First-principles data

MgSi₂O₅ in Cmme, no. 67
functional: r2SCAN
volume of the unit cell (32 atoms): 468.5 Å³

GaInPAs in Ima2
functional: HSE06
unit cell volume: 777.9 Å³
number of atoms in the cell: 32

TlVC₂ in R3m, no. 160
functional: revPBE
cell volume V (hexagonal axes, Z = 3): 181.3 Å³

Al₂TeSe in R3m, no. 160
functional: r²SCAN+rVV10
cell volume V (hexagonal axes): 337.8 Å³
number of formula units Z: 3
volume per atom: 28.15 Å³

Ta₅B₆ in Cmmm, no. 65
functional: PBEsol
cell volume (Z = 2): 232.1 Å³

NiFe₂ in P3̄m1, no. 164
functional: MACE-MPA-0 (machine-learned potential)
cell volume (3 atoms): 35.11 Å³

AlBPSb in P3m1, no. 156
functional: LDA
unit cell volume: 75.43 Å³
number of atoms in the cell: 4
volume per atom: 18.86 Å³

Zn₄SSeTe₂ in P4mm, no. 99
functional: MACE-MPA-0 (machine-learned potential)
conventional cell volume: 177.7 Å³
number of formula units Z: 1

FeCo₆Ni₂ in Immm, no. 71
functional: r2SCAN
unit cell volume: 195.1 Å³
number of formula units Z: 2
volume per atom: 10.84 Å³

Pb₂HfTiO₆ in Pmm2, no. 25
functional: PBE
cell volume V: 139.3 Å³
number of formula units Z: 1

C15 CaIr₂ in Fd3̄m, no. 227
functional: r2SCAN
unit cell volume (24 atoms): 427.0 Å³
volume per atom: 17.79 Å³

fcc Ir
functional: PBEsol
unit cell volume: 56.16 Å³
number of atoms in the cell: 4

AgAl₇ in P4/mmm, no. 123
functional: PET-OMat-S (machine-learned potential)
conventional cell volume: 133.5 Å³
number of atoms in the cell: 8

α-NiMoO₄
functional: r²SCAN+U
unit cell volume: 590.4 Å³
number of atoms in the cell: 48
volume per atom: 12.30 Å³

Cr₃Pt₇ in C2/m, no. 12
functional: MACE-MPA-0 (machine-learned potential)
conventional cell volume: 299.6 Å³
number of atoms in the cell: 20

Y₂Al₃Si₂ in C2/m, no. 12
functional: r²SCAN+SOC
cell volume V: 266.5 Å³
number of formula units Z: 2